DFT results

crystal; system; theory; vacuum work function [eV]
α-IrSn₄; (101̄0) slab, terminated by a half-occupied layer of Sn over Sn; r2SCAN; 4.29
C14 TiZn₂; (0001) slab, terminated by 3 Zn over Ti; r2SCAN; 4.69